Simulation summary

[DFT (PBE)] GaAlNSb (Pmm2): cell volume (4 atoms) = 75.77 Å³
[DFT (PBEsol)] Sr2OCl2 (Cmmm): cell volume (Z = 2) = 232.2 Å³
[DFT (r2SCAN)] bilayer Ruddlesden-Popper Sr3Mo2O7: cell volume (Z = 2) = 325.4 Å³, volume per atom = 13.56 Å³
[DFT-LDA] ScInN2 (R-3m): cell volume (hexagonal axes) = 139.9 Å³, number of atoms in the cell = 12, volume per atom = 11.66 Å³
[r2SCAN+rVV10] Cr2ReO6 (P42/mnm): cell volume (Z = 2) = 182.5 Å³
[DFT (r2SCAN)] Y5Co2Ir (I4/mcm): cell volume = 732.2 Å³, number of formula units Z = 4
[DFT (r2SCAN)] NiCuSn2 (P63/mmc): cell volume (8 atoms) = 146.8 Å³
[DFT (r2SCAN)] Y2Sc2AlInN6 (Cm): cell volume (24 atoms) = 294.7 Å³